Calculated properties

Q: What does r2SCAN+rVV10 with HSE06 band edges give for a Se self-interstitial in cubic K<sub>4</sub>GeSe<sub>4</sub> (#218)?
A: The zero-phonon transition energy for electron capture by the q = +1 defect is 2.54 eV, the Franck–Condon shift for electron capture at charge +1 is 0.79 eV, the luminescence peak if a centre of charge +1 captures an electron radiatively is 1.75 eV and the emission linewidth at room temperature for electron capture by the +1 charge state is 0.48 eV.

Q: What does r2SCAN meta-GGA give for Ba2Si5N8 (Pmn21)?
A: The electron Fröhlich coupling constant is 2.78, the e⁻ polaron binding energy is 197 meV, the α<sub>h</sub> is 3.71, the polaron binding energy E<sub>p</sub> (holes) is 264 meV and the mean polar LO phonon energy is 67 meV.

Task: estimate the r2SCAN meta-GGA result for SrYCuS3 (Pnma) (at 300 K).
Answer: median group speed of heat-carrying modes in the direction of poorest heat conduction 2.0 km s⁻¹ and median τ of heat-carrying phonons along the direction of lowest κ 13 ps

Task: estimate the r2SCAN+rVV10 result for Ba(110) on a Sr-terminated orthorhombic perovskite-structured SrHfO<sub>3</sub>(101) substrate (remark: this method failed a lab check: a work of adhesion's change between two substrates).
Answer: separation work 0.91 J/m², work of adhesion (capped at twice the metal surface energy) 0.80 J/m² and contact angle θ 0 deg